According to DD-RSH-CAM with spin-orbit coupling, cubic ZrV2O7 [Pa-3, no. 205] has a calculated energy band gap of 5.94 eV. When it is measured, the optical gap is 2.05 eV (ceramic, 298 K, UV-vis absorption). At the r2SCAN meta-GGA level, ZnGaAl4 [Cmcm] shows a DOS at the Fermi level of 0.35 per eV per atom. At the r2SCAN+rVV10 level, the (101) face of monoclinic HgSnS [P21/m, no. 11] shows a surface energy of 0.24 J/m^2. According to r2SCAN meta-GGA, rhombohedral Sc4Rh2PtGa [R-3m, no. 166] has a bulk modulus of 131 GPa. According to r2SCAN meta-GGA, a random alloy of Ta0.25Mo0.75 [Im-3m] has a cell volume per atom of 16.1 Å³/atom. At the r2SCAN meta-GGA level, amorphous 78Al2O3·22P2O5 (remark: a learned potential made the glass) shows a static dielectric constant ε0 of 6.586. According to DD-RSH-CAM, an O-site vacancy in cubic Pb2SmAl3O8 [Pn-3m, no. 224] (site 8e at 0.14 0.14 0.14) (remark: The perfect crystal gains by a distortion that a defect or a carrier set off in another calculation, so it is probably unstable at 0 K, and these numbers are for the undistorted form; 4f levels left out) has a (+2/+1) CTL above the VBM of 2.58 eV, a (+2/+1) CTL below the CBM of 2.68 eV, a (+1/0) CTL above the VBM of 3.09 eV, a (+1/0) CTL below the CBM of 2.16 eV, a (0/−1) CTL above the VBM of 4.71 eV and a (0/−1) CTL below the CBM of 0.55 eV. According to r2SCAN meta-GGA, cubic Sr2ScRuO6 [Fm-3m, no. 225] has a separation of the two highest valence bands in the VBM spin channel of 0.35 eV. At the r2SCAN meta-GGA level, the (112) face of chalcopyrite BeGeP2 (remark: may be polar) shows a surface energy of 1.33 J/m^2. At the r2SCAN meta-GGA level, Sr3Ta6Si4O26 [P-62m] shows a basal-plane hole effective mass of 42 m_e and a hole effective mass along c of 5.3 m_e. According to TASK, trigonal CaBeSbH [P3m1, no. 156] has an electron effective mass m* of 0.43 m_e. According to r2SCAN meta-GGA, the 193Ir Mössbauer spectrum of tetragonal Ti2IrPd2PtAl2 [P-4m2, no. 115] has an isomer shift at Ir nuclei with respect to a metallic Ir absorber of 1.15 mm/s. According to SevenNet-0 (machine-learned potential), rhombohedral CdB2GeO6 [R-3, no. 148] has a lowest zone-center optical phonon frequency (negative if imaginary) of 131.9 cm^-1. According to r2SCAN meta-GGA, orthorhombic VCr2C2 [Cmcm, no. 63] has a net magnetic moment μ of 0.00 μB/atom. At the r2SCAN+rVV10 level, amorphous Si0.57Sr0.35Al0.08O0.873N0.491 (remark: a learned potential made the glass) shows a mass density (ρ) of 3.48 g/cc. According to r2SCAN meta-GGA, a PdIn/InP(110) stack has an interfacial energy per unit area (γ_int) of 0.80 J/m^2. According to r2SCAN + SOC, holes in orthorhombic Sr2ZnAs2 [Cmc21, no. 36] (remark: The undoped crystal's own electrons and holes change the coefficient by 10 μV/K or more up to 10¹⁸ per cm³ at 900 K, and the second set's often at heavier doping and lower temperature too. Those values hang on the gap, and on giving electrons and holes the same relaxation time. r2SCAN usually makes a gap too narrow. HSE06 gives these bands a gap of 1.12 eV) has a highest power factor normalised by the relaxation time at room temperature with a Seebeck coefficient of magnitude no less than 100 microvolts per K of 3.4 ×10¹⁰ W/(m K² s). According to HSE06 hybrid DFT, trigonal Lu2O2Te [P-3m1, no. 164] (+0.5% biaxial strain in the (10-10) plane) has a lowest zone-center optical phonon frequency (negative if imaginary) of 97.94 cm^-1. According to HSE06 + SOC, electrons in tetragonal Pb4ZrTi3O12 [I4mm, no. 107] has a thermoelectric power at 600 K and a carrier density of 1e+18 cm⁻³ of -678 μV K⁻¹, a thermoelectric power at 600 K and a carrier density of 1e+19 cm⁻³ of -480 μV K⁻¹, a thermoelectric power at 600 K and a carrier density of 1e+20 cm⁻³ of -284 μV K⁻¹ and a thermoelectric power at 600 K and a carrier density of 1e+21 cm⁻³ of -99 μV K⁻¹. At the r2SCAN+rVV10 level, orthorhombic BaCaZnP2 [Cmc21, no. 36] (at 600 K) shows a median mean free path of heat carriers of 15 nm, a median phonon group velocity (heat-carrying modes) of 2.0 km s⁻¹ and a median heat-carrier lifetime of 6.8 ps. According to r2SCAN+rVV10, cubic InP(110) grown on cubic Cs2SnCl6(110) has a work of separation W_sep of 0.356 J/m^2, a shortest nearest-neighbor distance across the interface of 2.10 Å and an interface dipole of -0.0504 eV. At the the RPA on formation and cohesion (on r2SCAN's orbitals) level, α-cristobalite AlPO4 shows a RPA formation energy of -2.86 eV atom⁻¹ and a cohesive energy in the random-phase approximation of 5.60 eV atom⁻¹. Experiment gives AlPO4 (phase not stated) a formation enthalpy of -1733.8 kJ/mol, or -2.9949 eV/atom (single crystal, 298 K). According to r2SCAN+U, K2AgCeBr6 [P21/c] has a magnetization of 0.035 T. At the r2SCAN meta-GGA level, tetragonal V5Mo4Re [P4/mmm, no. 123] shows an imaginary part of the interband dielectric function at 3 eV of 24 and an imaginary part of the interband dielectric function at 5 eV of 16. At the HSE06 hybrid DFT level, orthorhombic CuHg2AlTe4 [Pmn21, no. 31] (-3% uniaxial strain along [100]) shows a calculated energy band gap of 0.86 eV. At the DFT (PBEsol) level, orthorhombic ZrAuSn [Pnma, no. 62] shows a D(E) averaged from about 0.4 eV below to about 0.4 eV above EF of 0.453 states/eV per atom. According to r2SCAN meta-GGA, hexagonal Sr2CoCuP2 [P-6m2, no. 187] has a cell volume per atom of 20.8 Å³/atom. According to HSE06 hybrid DFT, tetragonal K2PbI2F2 [I4/mmm, no. 139] has a calculated energy band gap of 3.90 eV. According to MACE-MPA-0 (machine-learned potential), a neutral Sn-site vacancy (next to 1 Co and 8 Sn) in trigonal CoSn8 [P31m, no. 157] (27-atom cell, Co-rich) has an E_f of 0.27 eV. According to r2SCAN+rVV10, triclinic C11H23FeN2SSi2 [P-1, no. 2] has a separation of the two highest valence bands in the VBM spin channel of 0.03 eV. At the r2SCAN+U level, tetragonal Nd4Ni3O8 [I4/mmm, no. 139] shows a 5d orbital population per Nd atom (occupied states) of 1.3, a normalized first moment of the occupied Nd 5d projected density of states about the VBM of -3.78 eV, a 3d orbital population per Ni atom (occupied states) of 8.5, a normalized first moment of the occupied Ni 3d projected density of states about the VBM of -2.57 eV, a 2p orbital population per O atom (occupied states) of 5.0 and a normalized first moment of the occupied O 2p projected density of states about the VBM of -3.44 eV. According to SevenNet-0 (machine-learned potential), rhombohedral Rb4MgP2 [R-3m, no. 166] (on the lattice of Rb4CdP2) has a lowest zone-center optical phonon frequency (negative if imaginary) of 38.85 cm^-1.